Computed values

Calculations on ZnNbF6 (space group P312) (at a pressure of 5 GPa) with PBEsol yield a frequency of the lowest Γ-point optical mode (negative values denote imaginary frequencies) of 109.8 cm-1.
With PET-MAD-S 1.6+D3(BJ) (machine-learned potential), we obtain for Zn2HgIn3P3S3 (space group Cm) an E_form of -0.55 eV atom⁻¹.
With r2SCAN, we obtain for NiIrZn (space group I4mm) a bare Drude plasma energy of 4.62 eV, a smallest eigenvalue of the unscreened plasma frequency tensor of 2.29 eV, a lowest-energy plasmon of 16.20 eV, a localized surface plasmon resonance quality factor −ε_1/ε_2 at 633 nm of 0.25, a percentage of solar radiation absorbed by an opaque slab of 32 % and a visible transmittance T_vis at a film thickness of 10 nm of 14 %.
With r2SCAN+rVV10, we obtain for CsKSnS3 (space group C2/m) a minimum Sn–S interatomic distance of 2.33 Å, a minimum K–S interatomic distance of 3.10 Å and a minimum Cs–S interatomic distance of 3.45 Å.
With r2SCAN + SOC, we obtain for p-type transport in Cs2TeO3 (space group P321) a maximum power factor per unit relaxation time (PF/τ) at room temperature of 13 ×10¹⁰ W/(m K² s), a maximum power factor per unit relaxation time (PF/τ) at 600 K of 15 ×10¹⁰ W/(m K² s) and a maximum power factor per unit relaxation time (PF/τ) at 900 K of 13 ×10¹⁰ W/(m K² s).
With r2SCAN, we obtain for Sr4AlSn3 (space group Pmm2) a density of states at the Fermi energy including spin-orbit interaction of 0.27 per eV per atom.
Calculations on V(Se) in skippenite (Bi2TeSe2) (space group R-3m) with r2SCAN+rVV10 with HSE06 band edges yield a transition level (2+/0) above E_v of 0.81 eV and a transition level (2+/0) below E_c of 0.38 eV.
With r2SCAN, we obtain for TiVPtZn (space group F-43m) a volume-normalized absorption cross section of a small nanosphere in water (400–700 nm) of 8.7 μm²/μm³ and a volume-normalized absorption cross section of a small nanosphere in water (700–1350 nm) of 1.1 μm²/μm³.
Calculations on Ba2Ta7O8NS (space group P4/nmm) with r2SCAN yield a crystallographic density D_x of 10.33 g/cm^3, an energy above the convex hull of competing phases of 98 meV/atom, an atomization energy per atom of 7.10 eV atom⁻¹ and a density of states at the Fermi level of 0.14 per eV per atom.
With r2SCAN, we obtain for RhPt3Zn (space group Cmcm) an electronic DOS at the Fermi energy of 0.84 per eV per atom.
Calculations on ilmenite-type LiNbO3 (space group R-3) with r2SCAN yield a root-mean-square displacement of lithium along the c axis at 298 K of 0.139 Å, an rms displacement of Li perpendicular to c at 298 K of 0.156 Å, a root-mean-square displacement of niobium along the c axis at 298 K of 0.079 Å, an rms displacement of Nb perpendicular to c at 298 K of 0.072 Å, a root-mean-square displacement of oxygen along the c axis at 298 K of 0.091 Å and an rms displacement of O perpendicular to c at 298 K of 0.086 Å.
Calculations on ordered YGe0.5Si0.5 (space group Amm2) with r2SCAN yield a Drude plasma frequency of 3.83 eV, a Fermi velocity v_F (rms) of 5.31 ×10⁵ m/s, a ρ_0λ product of 18.4 ×10⁻¹⁶ Ω m², a minimum plasma energy ħω_p of 1.99 eV, an ω_p,max of 5.63 eV and a ρλ along the most favorable axis of 8.34 ×10⁻¹⁶ Ω m².
With r2SCAN, we obtain for the (10-12) surface of LuYO3 (space group P63/mmc) an E_surf of 1.38 J/m².
Calculations on HfV4W (space group F-43m) with optB88-vdW yield an average volume per atom of 15.0 Å3/atom.
Calculations on Ag2GeS3 (space group Imm2) with r2SCAN yield a vibrational Helmholtz free energy at 50 K of 31 meV/atom, a vibrational Helmholtz free energy at 100 K of 24 meV/atom, a vibrational Helmholtz free energy at 298 K of -36 meV/atom, a vibrational Helmholtz free energy at 600 K of -186 meV/atom and a vibrational Helmholtz free energy at 1000 K of -443 meV/atom.
Calculations on Zr on Y's site in 2H-YCuO2 (space group P63/mmc) with r2SCAN with HSE06 band edges yield a transition level (+/−) above E_v of 2.76 eV and a transition level (+/−) below E_c of 1.18 eV.
With r2SCAN, we obtain for LiMnIrH6 (space group F-43m) a minimum Ir–H interatomic distance of 1.65 Å, a minimum Li–H interatomic distance of 2.33 Å and a minimum Mn–H interatomic distance of 2.33 Å.
With HSE06, we obtain for ordered Sr1.75Ca0.25CoFeO6 (space group R3m) a calculated E_g (one spin channel) of 0.78 eV.
Calculations on La2PtZn3Al4 (space group P-4m2) with r2SCAN yield a number of electrons in occupied 3d states per Zn atom of 9.9, a centre of gravity of the occupied Zn 3d states with respect to the Fermi energy of -7.55 eV, a number of electrons in occupied 3p states per Al atom of 2.6 and a centre of gravity of the occupied Al 3p states with respect to the Fermi energy of -2.80 eV.
Calculations on Hf4Zn2In5 (space group P2/m) with r2SCAN yield a number of electrons in occupied 5d states per Hf atom of 3.3, a centre of gravity of the occupied Hf 5d states with respect to the Fermi energy of -1.98 eV, a number of electrons in occupied 3d states per Zn atom of 9.9, a centre of gravity of the occupied Zn 3d states with respect to the Fermi energy of -7.52 eV, a number of electrons in occupied 5s states per In atom of 1.0 and a centre of gravity of the occupied In 5s states with respect to the Fermi energy of -6.21 eV.
Calculations on C8H2ClIN2S2Se2 (space group Pc) with r2SCAN + SOC yield a spin-orbit-induced spin splitting in the valence band of 0.00 meV and a spin splitting of the conduction band of 1 meV.
Calculations on Ba2IrZnO6 (space group Fm-3m) (biaxially strained by -2% in the (001) plane) with PET-OMat-S (machine-learned potential) (remark: not the ground state; without LO-TO splitting) yield an ω_max(Γ) of 722 cm-1.
With r2SCAN, we obtain for TiNbCoSi2 (space group I-4m2) (at a pressure of 5 GPa) an average volume per atom of 14.8 Å3/atom.
With sX-LDA, we obtain for ordered In0.5Ga0.5As0.75Sb0.25 (space group P3m1) (biaxially strained by +1% in the (0001) plane) a calculated bandgap of 0.00 eV.
Calculations on ordered FrBr0.5Cl0.5 (space group R-3m) with r2SCAN+rVV10 yield an energy offset between the first and second valence bands of 0.00 eV.
Calculations on SrS (space group Pm-3m) with r2SCAN yield a minimum Sr–S interatomic distance of 3.16 Å.
With r2SCAN, we obtain for the (01-15) facet of Ti4CN3 (space group R-3m) (terminated by half a plane of N over Ti, N, Ti and C) a Δz of surface N (positive away from the slab center) of -0.08 Å.
With LDA, we obtain for CIAs (space group Pmmn) an electron effective mass m* of 0.82 m0.
With r2SCAN, we obtain for Co3Sn2S2 (space group R-3m) an ε_2^inter(0.5 eV) of 27, an ε_2^inter(0.75 eV) of 11, an ε_2^inter(1 eV) of 14, an ε_2^inter(1.25 eV) of 22, an ε_2^inter(1.5 eV) of 23 and an ε_2^inter(2 eV) of 15.
Calculations on BaPd2Si (space group Pnma) with r2SCAN yield a real part of the dielectric function at 633 nm of -2.5 and an ε″(633 nm) of 15.
Calculations on Sc2Cu2P3 (space group C2/m) with r2SCAN yield a N_3d(E_F) of Sc in states/(eV·Sc atom) of 0.15, a N_3d(E_F) of Cu in states/(eV·Cu atom) of 0.027 and a N_3p(E_F) of P in states/(eV·P atom) of 0.055.
With HSE06, we obtain for Tm2GeO5 (space group P21/c) a crystallographic density D_x of 7.87 g/cm^3 and an energy above the convex hull of competing phases of -2 meV/atom.